Computed values

| crystal | symmetry | functional | result |
|---|---|---|---|
| Ti2Ru3Al | #65 | r2SCAN+SOC | ΔEf -0.85 eV per atom |
| UBe13 | Fm-3c | DFT-r2SCAN | density of states at the Fermi level with spin-orbit coupling 0.24 per eV per atom |